r2SCAN gives HfTi4In (Cmmm) a net moment per formula unit of 0.00 μB.
vdW-DF-cx gives FePt (iron platinum) (#221) (remark: not the ground state) a net moment per formula unit of 3.38 μB.
r2SCAN+D4 predicts that P3BrCl14 (#87) has a net moment per formula unit of 0.00 μB.
r2SCAN predicts that Fe3Ni4Pd (#51) has a net moment per formula unit of 11.98 μB.
PBEsol gives La4Mn3O12 (#87) a net moment per formula unit of 3.00 μB.
r2SCAN predicts that CsBiO2 (#15) has a net moment per formula unit of 0.00 μB.
r2SCAN+rVV10 gives Ti2PSe2 (R-3m) a net moment per formula unit of 0.00 μB.
r2SCAN predicts that KPd2As2 (#62) has a net moment per formula unit of 0.00 μB.